Computed values

CaMgPd2O6 in Amm2 by PBEsol → unit-cell volume (20 atoms) 209.8 Å³, volume per atom 10.49 Å³
AgGe in Cmcm by PET-OMAD-S (machine-learned potential) → unit-cell volume (Z = 4) 140.6 Å³
MgBeSe2 in P3m1 by r²SCAN+rVV10 → unit-cell volume (80 atoms) 1498 Å³
Mn in P63/mmc by MEAM (force field) → unit-cell volume (6 atoms) 75.02 Å³
BaCa2Ga in P4/mmm by r2SCAN → unit-cell volume 149.6 Å³, number of atoms in the cell 4
Ba2SrV2O8 in P21/m by r2SCAN → unit-cell volume (Z = 2) 395.5 Å³
Sc8Ge3SeS4 in R-3m by r2SCAN → unit-cell volume (hexagonal axes) 929.3 Å³, number of formula units Z 3
Sc5Co4Sn in P4/mmm by r2SCAN (remark: doubtful: it relaxed to a cell whose proportions differ from the given one's by over 8%) → unit-cell volume (10 atoms) 170.1 Å³
Y2Ge2N4Se in P-3 by r²SCAN+rVV10 → unit-cell volume (Z = 3) 433.1 Å³, volume per atom 16.04 Å³
NbMo2C in Cmcm by PBEsol → unit-cell volume (16 atoms) 208.4 Å³
Ti2TaAl3 in P2/m by TM → unit-cell volume (Z = 1) 96.03 Å³
Fe3Ni in Cmmm by EAM (force field) → unit-cell volume 90.84 Å³, number of atoms in the cell 8, volume per atom 11.36 Å³
Zn2Cr3MnO8 in C2/m by PBE+U → unit-cell volume (Z = 2) 306.3 Å³, volume per atom 10.94 Å³
KCd4P3 in R-3m by r2SCAN → unit-cell volume (hexagonal axes) 589.2 Å³, number of atoms in the cell 24
Sr2Cu(BO3)2 in C2/m by r²SCAN+U → unit-cell volume (22 atoms) 260.0 Å³
MgTiO3 in C2/m by r2SCAN → unit-cell volume (20 atoms) 208.8 Å³
ScIrRhGa in I-4m2 by r2SCAN → unit-cell volume (Z = 2) 119.2 Å³
CsKNO8Br in F222 by MACE-MPA-0 (machine-learned potential) → unit-cell volume (Z = 4) 918.9 Å³, volume per atom 19.14 Å³
Ti5FeSn2O in Cm by PBEsol → unit-cell volume 272.8 Å³, number of atoms in the cell 18
InPuO4 in Cmmm by r²SCAN+U → unit-cell volume 164.4 Å³, number of atoms in the cell 12, volume per atom 13.70 Å³
PdAg3 in I4/mmm by r2SCAN → unit-cell volume 265.3 Å³, number of formula units Z 4
Y2S2Te in Immm by PBEsol → unit-cell volume (Z = 2) 291.6 Å³
Zn6SeS5 in P-62m by LDA → unit-cell volume (12 atoms) 190.6 Å³
Zn4MnSe4Te in I-4 by PET-OMat-S (machine-learned potential) → unit-cell volume (Z = 2) 501.8 Å³, volume per atom 25.09 Å³
AgScSe2 in P3m1 by HSE06 → unit-cell volume 95.90 Å³, number of formula units Z 1
TaNbVN3 in P3m1 by PBEsol → unit-cell volume (12 atoms) 117.6 Å³
KAlSeS in Pna21 by PBE → unit-cell volume 451.5 Å³, number of atoms in the cell 16
C5H6N2O3 in P21/c by r²SCAN+rVV10 → unit-cell volume (Z = 4) 578.6 Å³
InSiSe3 in P-31m by HSE06+D3 → unit-cell volume 236.1 Å³, number of atoms in the cell 10
ErRuAuSn in I-4m2 by PBEsol → unit-cell volume (Z = 2) 149.5 Å³, volume per atom 18.69 Å³
FePdPt2 in P4/mmm by PET-OMat-S (machine-learned potential) (remark: not the ground state) → unit-cell volume 59.20 Å³, number of formula units Z 1, volume per atom 14.80 Å³
LaOI (lanthanum oxyiodide) in P4/nmm by WC → unit-cell volume 153.3 Å³, number of atoms in the cell 6